Si2NbTa2C5 [Imm2] / PET-OMAD-S (machine-learned potential) / unit cell volume (Z = 2): 201.0 Å³
RaVHO2 [Cmcm] / r²SCAN+U+rVV10 / unit cell volume: 544.0 Å³ / number of atoms in the cell: 40 / volume per atom: 13.60 Å³
MnFe [P4/mmm] / SevenNet-0 (machine-learned potential) / volume of the conventional unit cell: 21.03 Å³ / number of atoms in the cell: 2
Ta8CoSi3 [P422] / OFR2 / unit cell volume: 188.6 Å³ / number of formula units Z: 1 / volume per atom: 15.72 Å³
TiVRuSn [F-43m] / r2SCAN meta-GGA / unit cell volume (Z = 4): 254.6 Å³ / volume per atom: 15.91 Å³
iron mononitride [I4/mmm] / optB86b-vdW / unit cell volume: 33.01 Å³ / number of atoms in the cell: 4
MgLaFe2Sb2 [P-3m1] / PET-OMat-S (machine-learned potential) / volume of the unit cell (Z = 1): 123.3 Å³
Cu2In [Cmcm] / CHGNet 0.3.0 (machine-learned potential) / unit-cell volume (12 atoms): 188.2 Å³
Cd3WN4 [Pmn21] / GGA-PBEsol / unit cell volume (16 atoms): 242.7 Å³
CdPbO3 [R-3] / SevenNet-0 (machine-learned potential) / conventional cell volume (hexagonal axes): 441.9 Å³ / number of atoms in the cell: 30
Ta8Mn [I4/mmm] / r2SCAN meta-GGA / cell volume V (18 atoms): 314.8 Å³ / volume per atom: 17.49 Å³
Pb2Si2CGe3 [Pm] / GGA-PBEsol / cell volume V: 180.8 Å³ / number of atoms in the cell: 8
Ti4MoCo [P-3m1] / r2SCAN meta-GGA / cell volume V (6 atoms): 91.92 Å³ / volume per atom: 15.32 Å³
Ag2InScO4 [P-3m1] / PET-MAD-S 1.6 (machine-learned potential) / volume of the unit cell: 114.0 Å³ / number of formula units Z: 1
Y3InO [Pm-3m] / AM05 / volume of the unit cell (Z = 1): 105.4 Å³
In3GaB2As6 [P3m1] / MACE-MPA-0 (machine-learned potential) / cell volume V: 279.5 Å³ / number of formula units Z: 1
Na3Ag2AuF6 [C2/m] / PET-MAD-S 1.6 (machine-learned potential) / unit cell volume: 360.7 Å³ / number of atoms in the cell: 24 / volume per atom: 15.03 Å³
BaAgInGa2 [Imm2] / MACE-MPA-0 (machine-learned potential) / cell volume (Z = 2): 254.3 Å³
Zn2Al [Cmmm] / GGA-PBEsol / unit cell volume (12 atoms): 179.3 Å³
BeHg2SSe2 [P3m1] / r2SCAN meta-GGA / conventional cell volume (6 atoms): 119.4 Å³
ErTl3 [Pm-3m] / SevenNet-l3i5 (machine-learned potential) (remark: not the ground state) / volume of the unit cell: 108.0 Å³ / number of formula units Z: 1
Ir2Ni [Pnma] / GGA-PBEsol / volume of the unit cell: 155.7 Å³ / number of atoms in the cell: 12
CuCrRhSe4 [Imma] / r2SCAN meta-GGA / volume of the unit cell: 550.2 Å³ / number of atoms in the cell: 28 / volume per atom: 19.65 Å³
LiTi2O4 spinel / GGA-PBEsol / cell volume V (Z = 8): 582.4 Å³